(20-1)-oriented monoclinic SnCdCu2SeS3 surface [Cm, monoclinic], outermost layer CdSnS2, subsurface Cu2SeS, from the bulk band edges by DFT-r2SCAN → conduction band minimum below the vacuum level 5.0 eV